Computed values

PbCdSSe (P3m1) by GGA-PBEsol → cell volume V (4 atoms) 99.67 Å³
MnCu5 (Cmmm) by HSEsol → cell volume V 146.3 Å³, number of formula units Z 2
orthorhombic Sb<sub>2</sub>Te<sub>3</sub> (Pnma) by PBE+D3(BJ) → cell volume V 633.7 Å³, number of formula units Z 4
orthorhombic Ge<sub>2</sub>NiPd (Pmc2<sub>1</sub>) by PET-OMat-S (machine-learned potential) → cell volume V (8 atoms) 120.9 Å³, volume per atom 15.11 Å³
triclinic AuF<sub>6</sub>Sc (P-1) by r2SCAN+rVV10 → cell volume V 294.7 Å³, number of formula units Z 2, volume per atom 18.42 Å³
hexagonal Al<sub>2</sub>Cu<sub>3</sub>Ta (P6<sub>3</sub>/mmc) by r2SCAN+rVV10+SOC → cell volume V 161.8 Å³, number of atoms in the cell 12
tetragonal In<sub>2</sub>Ti<sub>3</sub>W (P4/mmm) by r2SCAN+SOC → cell volume V 107.6 Å³, number of atoms in the cell 6
monoclinic Al<sub>3</sub>Ir (P2/c) by PET-OMat-S (machine-learned potential) → cell volume V 118.1 Å³, number of atoms in the cell 8, volume per atom 14.76 Å³
hcp Ni (P63/mmc) by MACE-MPA-0 (machine-learned potential) → cell volume V 21.79 Å³, number of atoms in the cell 2, volume per atom 10.90 Å³
hexagonal Co<sub>2</sub>Rh<sub>3</sub>Ru<sub>7</sub> (P-62m) by SevenNet-0 (machine-learned potential) → cell volume V 163.5 Å³, number of atoms in the cell 12
trigonal Al<sub>2</sub>Li<sub>15</sub>N<sub>2</sub> (P3m1) by GGA-PBEsol → cell volume V (Z = 2) 688.9 Å³
rhombohedral Ga<sub>3</sub>InO<sub>6</sub> (R32) by SevenNet-l3i5 (machine-learned potential) → cell volume V (hexagonal axes) 653.1 Å³, number of formula units Z 6, volume per atom 10.88 Å³
tetragonal Mo<sub>5</sub>NbRh<sub>2</sub> (P-4m2) by r2SCAN-L → cell volume V 125.7 Å³, number of formula units Z 1, volume per atom 15.71 Å³
monoclinic Ca<sub>3</sub>CuGe<sub>3</sub> (C2/m) by r²SCAN → cell volume V (28 atoms) 621.3 Å³
rhombohedral AsGaInSb (R3m) by PET-OMAD-S (machine-learned potential) → cell volume V (hexagonal axes) 343.0 Å³, number of atoms in the cell 12
Cu2Sn (Fm-3m) by r2SCAN-L → cell volume V 219.3 Å³, number of formula units Z 4
chalcopyrite N<sub>2</sub>SnZn by r²SCAN → cell volume V (Z = 4) 215.6 Å³
triclinic C<sub>28</sub>H<sub>26</sub>N<sub>4</sub>O<sub>10</sub>S<sub>2</sub> (P-1) by r2SCAN+rVV10 → cell volume V (Z = 1) 656.6 Å³, volume per atom 9.380 Å³
monoclinic CaO<sub>4</sub>W (P2/c) by GGA-PBEsol → cell volume V (12 atoms) 152.2 Å³
monoclinic CdCl<sub>8</sub>La<sub>2</sub> (C2/m) by r2SCAN+rVV10 → cell volume V (Z = 2) 585.9 Å³
rhombohedral KO<sub>8</sub>Pa<sub>3</sub> (R-3m) by r2SCAN+rVV10 → cell volume V (hexagonal axes) 1022 Å³, number of atoms in the cell 72
U2H2Te (I4/mmm, no. 139) by GGA-PBE → cell volume V (Z = 2) 156.5 Å³, volume per atom 15.65 Å³
Ga3P2As (P3m1) by GFN1-xTB (tight binding) → cell volume V (6 atoms) 137.8 Å³, volume per atom 22.96 Å³
NiCrOF5 (Pc) by r2SCAN+U+rVV10 → cell volume V 183.4 Å³, number of formula units Z 2
orthorhombic MoReS<sub>2</sub>Te<sub>2</sub> (Imm2) by PET-OMat-S (machine-learned potential) → cell volume V 532.7 Å³, number of atoms in the cell 24, volume per atom 22.20 Å³
ZrTa5B6C4 (R-3m) by r²SCAN → cell volume V (hexagonal axes, Z = 3) 465.1 Å³
monoclinic Ge<sub>3</sub>Sn<sub>2</sub> (Cm) by GFN1-xTB (tight binding) → cell volume V 547.0 Å³, number of atoms in the cell 20
orthorhombic Au<sub>2</sub>CaZn<sub>5</sub> (Immm) by r²SCAN → cell volume V (Z = 2) 288.8 Å³
rhombohedral NiPd<sub>3</sub>Se<sub>6</sub> (R3) by r²SCAN → cell volume V (hexagonal axes, 30 atoms) 590.1 Å³
tetragonal Ca<sub>3</sub>MgNaRu<sub>2</sub>Si<sub>2</sub> (P4/nmm) by r2SCAN+rVV10 → cell volume V 447.7 Å³, number of atoms in the cell 18, volume per atom 24.87 Å³
tetragonal Lu<sub>2</sub>MoO<sub>6</sub> (I-42m) by PET-OMat-S (machine-learned potential) → cell volume V 243.9 Å³, number of formula units Z 2
Ta3Mo3C (P4/mmm) by r²SCAN → cell volume V (Z = 11) 1150 Å³